Computed values

Task: estimate the r²SCAN+SOC result for CrCa2F8 [P-1, triclinic].
Answer: spin magnetisation 0.16 T

Task: estimate the r²SCAN+SOC result for Pt3Rh3Ni2 [Pmmm, orthorhombic].
Answer: spin magnetisation 0.42 T

Q: What does r²SCAN+SOC give for Pt4Ni5Fe4 [I4/m, tetragonal]?
A: The spin magnetisation is 1.27 T.

Q: What does r²SCAN+SOC give for Pd8Ni2Fe [C2/m, monoclinic]?
A: The spin magnetisation is 0.59 T.

Task: estimate the r²SCAN+SOC result for IrRh5V6 [C2/m, monoclinic].
Answer: spin magnetisation 0.12 T